Calculated properties

formula & space group & theory & result \\
\hline
trigonal Bi2 Se1 & #164 & r2SCAN+rVV10 & volume of the unit cell (Z = 3) 285.6 Å³ \\
tetragonal Al2 Si1 Sn1 Sr1 & #107 & SCAN+rVV10 & volume of the unit cell (10 atoms) 231.6 Å³; volume per atom 23.16 Å³ \\